Computed values

- AcAs in Fm-3m: r²SCAN+rVV10 shifted to the HSE06 gap 589 nm absorption coefficient due to k-conserving transitions 22 per μm, ideal solar cell efficiency η (thickness L = 0.5 μm, direct absorption) 9.4 %